{"formula": "palladium tetrafluoride", "sg": "#43", "case": "Pd 3d, reference: palladium, in space group 225", "xc": "DFT (r2SCAN)", "core-level shift in the initial-state approximation [eV]": 2.18}
{"formula": "LaPt", "sg": "#63", "case": "La 3d, reference: fcc lanthanum, in space group 225", "xc": "DFT (r2SCAN)", "core-level shift in the initial-state approximation [eV]": -0.33}